Ti4NiGaN2 (space group P-6m2) (-1.5% uniaxial strain along [1-100]) was studied in PBEsol+DMFT, where its Sommerfeld coefficient γ equals 16.792 mJ/(mol K²).
Ga<sub>2</sub>ZnCoSr (space group P4/mmm, #123) was studied in DFT (r2SCAN), where its convex hull distance ΔE<sub>hull</sub> equals 106 meV atom⁻¹, its cohesive energy equals 3.02 eV/atom, its density of states at the Fermi level equals 0.25 per eV per atom, its γ<sub>band</sub> equals 2.90 mJ/(mol K²) and its ρ equals 5.92 g/cm³.
Within DFT (r2SCAN), Cu<sub>2</sub>BaGe<sub>2</sub> (space group P4/nmm, #129) is found to have a convex hull distance ΔE<sub>hull</sub> of 78 meV atom⁻¹, a cohesive energy of 3.82 eV/atom, a density of states at the Fermi level of 0.49 per eV per atom, a γ<sub>band</sub> of 5.75 mJ/(mol K²) and a ρ of 6.79 g/cm³.
AlGdO<sub>3</sub> (space group R-3c, #167) was studied in a learned potential, harmonic, on a structure that the potential relaxed and DFT didn't, where its ω<sub>upper</sub>/ω<sub>lower</sub> of the lowest phonon gap (MLIP, 1 if none) equals 1, its zero-point energy from a machine-learned potential equals 73.4 meV atom⁻¹ and its MLIP vibrational entropy S<sub>vib</sub> at 298 K equals 88.5 J/(mol K).
Pt<sub>2</sub>MgAgO<sub>6</sub> (space group Cmmm, #65) was studied in DFT (r2SCAN), where its vibrational contribution to the entropy at 50 K equals 12 J/(mol K), its vibrational contribution to the entropy at 100 K equals 46 J/(mol K), its vibrational contribution to the entropy at 200 K equals 120 J/(mol K), its vibrational contribution to the entropy at 298 K equals 186 J/(mol K), its vibrational contribution to the entropy at 600 K equals 333 J/(mol K) and its vibrational contribution to the entropy at 1000 K equals 454 J/(mol K).
Within DFT (r2SCAN), Sc2NiAu (space group P4/mmm) is found to have a convex hull distance ΔE<sub>hull</sub> of 16 meV atom⁻¹, a cohesive energy of 4.68 eV/atom, a density of states at the Fermi level of 0.68 per eV per atom, a γ<sub>band</sub> of 6.40 mJ/(mol K²), a ρ of 8.20 g/cm³ and an energy of formation including the spin-orbit interaction of -0.668 eV/atom.
Within r²SCAN+rVV10, RhVTe4 (space group P2/m) is found to have a convex hull distance ΔE<sub>hull</sub> of 116 meV atom⁻¹, a cohesive energy of 3.86 eV/atom, a density of states at the Fermi level of 0.63 per eV per atom, a γ<sub>band</sub> of 8.94 mJ/(mol K²), a ρ of 7.31 g/cm³ and an energy of formation including the spin-orbit interaction of -0.400 eV/atom.
Within PBEsol+DMFT, SnTaTi<sub>2</sub> (space group P4/mmm, #123) is found to have a Sommerfeld coefficient γ of 6.732 mJ/(mol K²).